Simulation summary

- Ba2Cd(BO3)2 in C2/m: r²SCANh cell volume V (Z = 2) 298.5 Å³
- GeSiC2 in P-6m2: r²SCAN+rVV10 cell volume V 60.19 Å³, number of formula units Z 1
- Cd2PtSSe2 in P-3m1: PBEsol cell volume V 120.5 Å³, number of formula units Z 1
- In2CuCl3 in P-3m1: PET-OMat-S (machine-learned potential) (remark: doubtful: it relaxed to a cell whose proportions differ from the given one's by over 8%) cell volume V 152.8 Å³, number of formula units Z 1
- SrCuN in P42/mmc: r2SCAN cell volume V (6 atoms) 103.9 Å³
- Cu2InTe3 in Imm2: r²SCAN+rVV10 cell volume V (Z = 2) 333.8 Å³
- AgCuAl2 in Pmm2: PBEsol cell volume V (Z = 1) 58.99 Å³
- Sr2CuF8 in C2/m: SevenNet-l3i5 (machine-learned potential) cell volume V 345.0 Å³, number of atoms in the cell 22
- C6H14Cl4CoAs2 in P21/c: r²SCAN+rVV10 cell volume V (108 atoms) 1253 Å³
- Ga7PAs6 in R3m: PBE cell volume V (hexagonal axes, 42 atoms) 977.8 Å³
- Ca6Ge8SbO24 in P1: HSE06 cell volume V (78 atoms) 939.1 Å³
- 1:2 ordered perovskite Ba3MgNb2O9: BLYP cell volume V (15 atoms) 218.8 Å³, volume per atom 14.59 Å³
- ZnMn4S2Te3 in R3m: PBEsol cell volume V (hexagonal axes, 30 atoms) 763.9 Å³
- MnNi4 in I4/mmm: PET-OMat-S (machine-learned potential) cell volume V 108.0 Å³, number of atoms in the cell 10
- LiAgGa2S4 in I-42m: PET-MAD-S 1.6 (machine-learned potential) cell volume V (16 atoms) 330.2 Å³, volume per atom 20.64 Å³
- NbMoS4 in P-6m2: PBE+D3(BJ) cell volume V 108.0 Å³, number of formula units Z 1
- Re3HSe4 in C2/m: r²SCAN+rVV10 cell volume V (Z = 4) 652.5 Å³
- Li2RbPS4 in I-42m: PET-OMat-S (machine-learned potential) cell volume V (16 atoms) 367.3 Å³
- ordered Sn0.125Si0.375Ge0.5 in P-43m: PBE cell volume V (8 atoms) 189.7 Å³
- Ca3Pd3Cu in Cmcm: r2SCAN cell volume V 601.7 Å³, number of atoms in the cell 28, volume per atom 21.49 Å³
- Sn4H8N2S2 in C2/c: r²SCAN+rVV10 cell volume V (64 atoms) 1045 Å³, volume per atom 16.33 Å³
- NaNb8O14 in Pbam: r2SCAN cell volume V 562.6 Å³, number of formula units Z 2
- Fr2Ni2Br3Cl3 in R-3m: PBEsol (remark: doubtful) cell volume V (hexagonal axes, 30 atoms) 732.5 Å³
- Fe3Sn in P63/mmc: SevenNet-0 (machine-learned potential) cell volume V (8 atoms) 111.0 Å³
- Ta3HfC4 in Pm-3m: PET-MAD-S 1.6 (machine-learned potential) cell volume V 90.97 Å³, number of atoms in the cell 8
- SrMgO2 in P3121: PBEsol cell volume V (12 atoms) 182.0 Å³
- CdSnO3 in P21/m: HSEsol cell volume V (10 atoms) 147.0 Å³
- Li4S3OH4 in Pm: HSE06 cell volume V (Z = 1) 161.5 Å³
- Co2NiCdN in P4/mmm: PET-OMat-S (machine-learned potential) cell volume V 57.33 Å³, number of formula units Z 1, volume per atom 11.47 Å³
- ScO2 in C2/m: MACE-MPA-0 (machine-learned potential) cell volume V 131.4 Å³, number of atoms in the cell 12, volume per atom 10.95 Å³
- CaLaB5O10 in P21/c: r2SCAN cell volume V (Z = 4) 676.6 Å³
- Rh2VAl in I4/mmm: r2SCAN cell volume V (8 atoms) 108.6 Å³